According to DFT-PBEsol, monoclinic SrCaPb₂Te₄ (space group P2/m) has a unit-cell volume of 270.1 Å³, a number of formula units Z of 1 and a volume per atom of 33.77 Å³.
At the DFT-PBEsol level, orthorhombic MnCoNi₂ (space group Pmm2) shows a unit-cell volume (12 atoms) of 126.7 Å³.
According to DFT-PBEsol, orthorhombic AgAuS (space group Pnma) has a unit cell volume of 239.4 Å³, a number of atoms in the cell of 12 and a volume per atom of 19.95 Å³.
According to DFT-r2SCAN, MgSn2 (space group C2/m) has a conventional cell volume (12 atoms) of 302.5 Å³ and a volume per atom of 25.21 Å³.